Computed values

Compound, Space group, Method, Result
TiMnRhSn, F-43m, r²SCAN, calculated density 9.160 g cm⁻³; mean nearest-neighbor separation 2.673 Å; unit-cell edge length a 6.173 Å; mean distance d_avg of the 8 nearest atoms from the Sn site 2.673 Å
Zr3S2Se2Te2, P3m1, r2SCAN+D3(BJ), calculated density 5.267 g cm⁻³; mean nearest-neighbor separation 2.679 Å; unit-cell edge length a 3.804 Å; first-shell ⟨d⟩ at the Zr site 2.681 Å